Calculated properties

CoIn3 [P4_2/mnm]; r2SCAN; unit-cell volume 327.8 Å³; number of formula units Z 4
Pb2SnSiAs4 [I-4]; PBEsol (remark: doubtful: it relaxed to a cell whose proportions differ from the given one's by over 8%); unit-cell volume 419.6 Å³; number of formula units Z 2; volume per atom 26.22 Å³
NaTa3O8 [I-4]; r2SCAN; unit-cell volume (24 atoms) 262.1 Å³
ScNbInC [P-3m1]; OFR2; unit-cell volume 134.3 Å³; number of atoms in the cell 8